Computed values

At the r²SCAN+D4 level, TaTeBr$_3$ in P2/c shows a cell volume (Z = 4) of 614.2 Å³.
According to WC, RbLaTl₂I₆ in R3 has a unit cell volume (hexagonal axes, Z = 3) of 1422 Å³.
According to SevenNet-l3i5 (machine-learned potential), cubic AlF$_3$ has a unit cell volume of 47.98 Å³, a number of formula units Z of 1 and a volume per atom of 11.99 Å³.
According to r²SCAN, Ti$_3$NbC$_2$ in R$\bar{3}$m has a cell volume (hexagonal axes, Z = 6) of 483.8 Å³ and a volume per atom of 13.44 Å³.
According to r²SCAN+rVV10, SnSeS$_2$ in P2$_1$/m has a cell volume of 209.2 Å³ and a number of formula units Z of 2.
According to r²SCAN, Sc3As2S in Immm has a unit cell volume (12 atoms) of 235.1 Å³.
At the PET-OMAD-S (machine-learned potential) level, YC2 in P6/mmm (remark: doubtful: it relaxed to a cell whose proportions differ from the given one's by over 8%) shows a unit cell volume of 30.21 Å³ and a number of formula units Z of 1.
At the LDA level, Ge2S3Te in P3m1 shows a volume of the unit cell (6 atoms) of 121.9 Å³.
At the PBEsol level, NaScSi$_2$O$_6$ in C2/c shows a unit cell volume of 460.2 Å³ and a number of formula units Z of 4.
At the r²SCAN+rVV10 level, C$_6$P$_2$O$_5$ in C2 shows a unit-cell volume (26 atoms) of 312.3 Å³.
At the r²SCAN+rVV10 level, CsHgScSe$_3$ in Cmcm shows a unit-cell volume of 699.1 Å³ and a number of formula units Z of 4.
At the PBE level, SnTiC$_2$ in R$\bar{3}$m shows a conventional cell volume (hexagonal axes, Z = 3) of 145.5 Å³.